* CuCaSbTe3 in P21/m: r²SCAN+rVV10 mean Bader charge (Ca) 1.46 e, mean Bader charge (Cu) 0.11 e, mean Bader charge (Sb) 0.73 e, mean Bader charge (Te) -0.77 e
* intermetallic MgGa12Al6 in R-3m: DFT (r2SCAN) permittivity at 633 nm (ε1) -39, permittivity at 633 nm (ε2) 26
* La2Pd4AlSn in P-3m1: DFT (r2SCAN) states at Fermi level with spin-orbit coupling 0.59 per eV per atom
* SnAg2SrSe3S in P1, (1-11)-oriented surface, outermost layer 2 Se, subsurface SrAg2Sn, from the bulk band edges: hybrid DFT (HSE06) surface ionization energy 5.07 eV
* In2MgGeN4 in I-42m, evaluated at temperature T = 300 K: DFT (r2SCAN) lattice thermal conductivity 62 W/(m K), isotopically pure lattice thermal conductivity 65 W/(m K), lattice thermal conductivity in 100 nm grains 19 W/(m K), lattice thermal diffusivity 28 mm²/s, isochoric heat capacity 2.24 MJ/(m³ K), heat capacity weighted anharmonic linewidth percent of frequency 0.39
* ScLa2SbO7 in Imma, hole transport: HSE06 + spin-orbit coupling Seebeck coefficient at 300 K (doping 1e+18 per cm³) 562 μV/K, Seebeck coefficient at 300 K (doping 1e+19 per cm³) 366 μV/K, Seebeck coefficient at 300 K (doping 1e+20 per cm³) 184 μV/K, Seebeck coefficient at 300 K (doping 1e+21 per cm³) 73 μV/K
* HNO3XeF2 in Pnma: r²SCAN+rVV10 bulk modulus 16 GPa
* NiGeSe3 in C2/m: r²SCAN+rVV10 mean on site force constant (Ni) 167 N/m, mean on site force constant (Ge) 214 N/m, mean on site force constant (Se) 142 N/m
* Mg2MnNbO6 (magnesium manganese niobium oxide) in P1: r²SCAN+U mean phonon frequency (Mg) 321 cm-1, mean phonon frequency (Mn) 274 cm-1, mean phonon frequency (Nb) 249 cm-1, mean phonon frequency (O) 440 cm-1
* intermetallic Zr3Ga5 in Cmcm: DFT (r2SCAN) interband ε2 (3 eV) 18, interband ε2 (5 eV) 13
* Sr2MgP2 (strontium magnesium phosphide) in Cmc21: hybrid DFT (HSE06) computed least direct gap 2.22 eV, computed band gap with spin-orbit coupling 1.96 eV
* IrSF in P3m1: rVV10 formation energy -0.96 eV/atom
* Mg4Rh5Ge (magnesium rhodium germanide) in P4/mmm: DFT (r2SCAN) permittivity at 633 nm (ε1) -4.7, permittivity at 633 nm (ε2) 15
* Pmmn Cu3Sn(001) on F-43m BeTe(100): r²SCAN+rVV10 (remark: this method failed a lab check: work of separation) work of separation 0.92 J/m²
* hexagonal La(0001) on WSi2(001), fit 2: r²SCAN+rVV10 work of separation 3.50 J/m², shortest distance across 2.90 Å, contact potential -1.24 eV
* Ca3Au2Zn2P4 (calcium gold zinc phosphide) in P-3m1: DFT (r2SCAN) bulk modulus 76 GPa
* WRu5Si4 (tungsten ruthenium silicide) in P4/mmm: DFT (PBEsol) bulk modulus 290 GPa
* NaPtPaS3 (sodium platinum protactinium sulfide) in Cmcm: DFT (r2SCAN) mean Bader basin volume (Na) 10.0 Å³, mean Bader basin volume (Pt) 21.3 Å³, mean Bader basin volume (Pa) 18.4 Å³, mean Bader basin volume (S) 26.5 Å³
* CsLiTiBr6 (cesium lithium titanium bromide) in P312: r²SCAN+rVV10 electron effective mass 7.20 m_e
* HfIrZn in Pnma: DFT (r2SCAN) density 14.38 g/cm³, energy above competing phases 99 meV/atom, cohesive energy 5.71 eV/atom, states at Fermi level 0.35 per eV per atom
* InTaO4(010) with a Cu(111) overlayer: r²SCAN+rVV10 (remark: this method failed a lab check: a work of adhesion's change between two substrates) work of separation 1.34 J/m², work of adhesion (at most twice the metal's surface energy) 1.34 J/m², contact angle 106 degrees
* SrF2(111) on Ru(0001): r²SCAN+rVV10 (remark: an idealized interface; this method failed its lab check) inverse interface capacitance with frozen ions -0.1 m²/F, added equivalent oxide thickness with frozen ions 0.0 Å
* intermetallic TiPdAgAl in F-43m: DFT (r2SCAN) mean Bader basin volume (Ti) 10.3 Å³, mean Bader basin volume (Pd) 22.4 Å³, mean Bader basin volume (Ag) 20.1 Å³, mean Bader basin volume (Al) 9.8 Å³
* HfZrTi4N6 (hafnium zirconium titanium nitride) in Cm: MACE-MPA-0 (machine-learned potential) shear modulus (Hill average) 130.5 GPa, Young's modulus (Hill average) 332.2 GPa, highest zone-centre vibration of the computed cell 558.3 cm⁻¹, energy of mixing from HfTi2N3 and ZrTi2N3 in the C2/m structure 1.138 meV/atom, Poisson's ratio (Hill average) 0.273, longitudinal speed of sound in a polycrystal 7.620 km/s